{"formula": "Al1 Fe2 Ni1", "sg": "Immm, no. 71", "xc": "DFT (r2SCAN)", "cell volume V [Å³]": 94.72, "number of formula units Z": 2, "volume per atom [Å³]": 11.84}
{"formula": "Ba2 Ge1 S8 Sr2 Ti1", "sg": "Pm, no. 6", "xc": "PET-OMAD-S+D3(BJ) (machine-learned potential)", "volume of the conventional unit cell [Å³]": 343.9, "number of formula units Z": 1}
{"formula": "Ga1 Ge2 O6 Rb1", "sg": "C222₁, no. 20", "xc": "DFT (r2SCAN)", "volume of the conventional unit cell (Z = 4) [Å³]": 686.0}
{"formula": "Cd4 S4 Se1 Zn1", "sg": "P1, no. 1", "xc": "DFT (PBEsol)", "cell volume [Å³]": 242.0, "number of formula units Z": 1}
{"formula": "C1 Ge1 Pb1 Si1", "sg": "R3m, no. 160", "xc": "revPBE", "unit cell volume (hexagonal axes) [Å³]": 229.7, "number of formula units Z": 3, "volume per atom [Å³]": 19.14}
{"formula": "Ca5 Cr3 O12", "sg": "Pnma, no. 62", "xc": "r2SCAN+U", "unit cell volume (80 atoms) [Å³]": 1105, "volume per atom [Å³]": 13.81}
{"formula": "Co2 Ge1 La2 Si1", "sg": "P4mm, no. 99", "xc": "DFT (r2SCAN)", "unit-cell volume [Å³]": 122.6, "number of formula units Z": 1}
{"formula": "Cl5 K1 Sn2", "sg": "I4/mcm, no. 140", "xc": "DFT (PBE)", "volume of the conventional unit cell [Å³]": 949.0, "number of formula units Z": 4, "volume per atom [Å³]": 29.66}
{"formula": "Nb1 Pd14 Zn1", "sg": "P4/mmm, no. 123", "xc": "DFT (r2SCAN)", "cell volume V [Å³]": 239.0, "number of atoms in the cell": 16}
{"formula": "digallium pentatelluride", "sg": "I4/m, no. 87", "xc": "PET-OMAD-S (machine-learned potential)", "conventional cell volume (Z = 2) [Å³]": 420.0}
{"formula": "Na3 Ta1 Te4", "sg": "P4̄3m, no. 215", "xc": "DFT (PBE)", "volume of the conventional unit cell [Å³]": 441.4, "number of formula units Z": 1}
{"formula": "Ba2 Mg17", "sg": "R3̄m, no. 166", "xc": "DFT (r2SCAN)", "cell volume V (hexagonal axes, 57 atoms) [Å³]": 1517}
{"formula": "Mn3 O6 Se1", "sg": "R3, no. 146", "xc": "MACE-MPA-0 (machine-learned potential)", "cell volume V (hexagonal axes) [Å³]": 356.6, "number of atoms in the cell": 30, "volume per atom [Å³]": 11.89}
{"formula": "1T-platinum ditelluride", "xc": "rev-vdW-DF2", "unit cell volume (3 atoms) [Å³]": 75.12}
{"formula": "Al3 As3 In2 P2", "sg": "Cm, no. 8", "xc": "MACE-MPA-0 (machine-learned potential)", "conventional cell volume [Å³]": 488.7, "number of formula units Z": 2, "volume per atom [Å³]": 24.44}
{"formula": "C₄H₃RuO₄P", "sg": "Cc, no. 9", "xc": "r2SCAN+rVV10", "unit-cell volume (52 atoms) [Å³]": 731.9}
{"formula": "Al2 Ga2 In1 P5", "sg": "Imm2, no. 44", "xc": "PET-OMAD-S (machine-learned potential)", "unit-cell volume [Å³]": 424.8, "number of formula units Z": 2}
{"formula": "iron triantimonide skutterudite", "xc": "DFT (r2SCAN)", "cell volume (Z = 8) [Å³]": 778.6}
{"formula": "Mo1 Nb1 O5", "sg": "P4/nmm, no. 129", "xc": "MS0", "volume of the unit cell [Å³]": 198.2, "number of formula units Z": 2}
{"formula": "scheelite-type calcium molybdenum oxide", "xc": "DFT (PBE)", "volume of the unit cell (24 atoms) [Å³]": 322.8}
{"formula": "Bi4 Hf3 Ni3", "sg": "I4̄3d, no. 220", "xc": "DFT (r2SCAN)", "conventional cell volume [Å³]": 796.4, "number of formula units Z": 4}
{"formula": "Mn1 Te3 V1", "sg": "P2₁/m, no. 11", "xc": "DFT (r2SCAN)", "volume of the conventional unit cell [Å³]": 258.8, "number of atoms in the cell": 10}
{"formula": "wurtzite Si₀.₅Ge₀.₅", "sg": "P6₃mc, no. 186", "xc": "PW91", "volume of the conventional unit cell [Å³]": 88.08, "number of atoms in the cell": 4}
{"formula": "La4Ru2Pt", "sg": "Cc", "xc": "DFT (r2SCAN)", "cell volume (28 atoms) [Å³]": 737.8}